DFT results

We ran PET-OMAD-S+D3(BJ) (machine-learned potential) on ScCl3 in R-3 and found that its cell volume (hexagonal axes, 24 atoms) is 576.9 Å³ and its volume per atom is 24.04 Å³.
We ran r²SCAN on GaSi64 in P-43m and found that its cell volume (Z = 1) is 1302 Å³.
When Cs2Tl3Cl5 in C2/m is calculated with r²SCAN, the cell volume is 744.5 Å³, the number of formula units Z is 2 and the volume per atom is 37.23 Å³.
When Sr2ZnH6 in I4/mmm is calculated with r²SCAN, the cell volume (Z = 2) is 211.0 Å³.
We ran r²SCAN on ordered Cd0.8Zn0.2O in I4 and found that its cell volume (20 atoms) is 248.2 Å³.
When Ag2InAlSe4 in I-4 is calculated with r²SCAN, the cell volume is 420.3 Å³ and the number of formula units Z is 2.
When PbFeNb2O7 in Cmc21 is calculated with PBE+U, the cell volume (Z = 4) is 661.3 Å³.
We ran r²SCAN+rVV10 on KGaSiTe4 in P4/nbm and found that its cell volume (Z = 2) is 483.7 Å³.
We ran MACE-MPA-0 (machine-learned potential) on YMnCuP2 in I-4m2 (remark: not the ground state) and found that its cell volume is 148.0 Å³ and its number of atoms in the cell is 10.
When MoCo3GeSi3 in R3 is calculated with MACE-MPA-0 (machine-learned potential), the cell volume (hexagonal axes) is 292.0 Å³ and the number of atoms in the cell is 24.
We ran r²SCAN+U+rVV10 on CoHPO3·H2O in Pmn21 and found that its cell volume is 193.9 Å³ and its number of atoms in the cell is 18.
When MgO in Pm-3m is calculated with SCAN+rVV10, the cell volume is 17.75 Å³, the number of formula units Z is 1 and the volume per atom is 8.874 Å³.
When MgHg4Se4Te in I-4m2 is calculated with vdW-DF2, the cell volume (20 atoms) is 681.3 Å³.
We ran BLYP on RuIn3 in P42/mnm and found that its cell volume (Z = 4) is 400.0 Å³.
When Sc6NiGa5 in Cmmm is calculated with r²SCAN, the cell volume is 436.3 Å³ and the number of formula units Z is 2.
When BaTiS3 in Pm-3m is calculated with r²SCAN+rVV10, the cell volume (Z = 1) is 110.6 Å³.
We ran GGA-PBEsol on GaBP2 in P3m1 and found that its cell volume (Z = 1) is 62.21 Å³ and its volume per atom is 15.55 Å³.
We ran r²SCAN on Pt8Zn in I4/mmm and found that its cell volume is 271.1 Å³ and its number of formula units Z is 2.
We ran r²SCAN on NaCoNbSe3 in P21/m and found that its cell volume (Z = 2) is 250.9 Å³.
We ran EAM (force field) on Ti3Cu4 in I4/mmm and found that its cell volume is 202.1 Å³ and its number of atoms in the cell is 14.
When MoSn2 in P6222 is calculated with r²SCAN, the cell volume is 175.2 Å³ and the number of atoms in the cell is 9.
We ran r²SCAN on SrCr3Ga5 in P3m1 and found that its cell volume (Z = 8) is 1327 Å³.
When NaSCN in Pca21 is calculated with GGA-PBEsol, the cell volume is 287.0 Å³, the number of formula units Z is 4 and the volume per atom is 17.94 Å³.
We ran r²SCAN+U+rVV10 on Sn3VBr8 in R-3m and found that its cell volume (hexagonal axes, Z = 3) is 1160 Å³.
When Li4GaSbO6 in C2 is calculated with r²SCAN, the cell volume (24 atoms) is 219.6 Å³.
When InGa3AlAs5 in R3m is calculated with optPBE-vdW, the cell volume (hexagonal axes, 30 atoms) is 755.3 Å³ and the volume per atom is 25.18 Å³.
We ran r²SCAN on Mg6PtO8 in Cmmm and found that its cell volume is 303.6 Å³ and its number of atoms in the cell is 30.
When HgZnSe2 in Pmc21 is calculated with MACE-MPA-0 (machine-learned potential), the cell volume is 216.6 Å³ and the number of formula units Z is 2.
We ran MACE-MPA-0 (machine-learned potential) on ZrSi4C4Sn in Imm2 and found that its cell volume (Z = 2) is 264.7 Å³.
We ran r²SCAN on Pb4MgS5 in I4/m and found that its cell volume is 501.4 Å³, its number of atoms in the cell is 20 and its volume per atom is 25.07 Å³.
We ran r²SCAN on ordered W0.5Mo0.5B in Pmc21 and found that its cell volume (8 atoms) is 82.80 Å³.
We ran HSE on Pb8Mg2Te5SSe4 in Amm2 and found that its cell volume (40 atoms) is 1230 Å³ and its volume per atom is 30.75 Å³.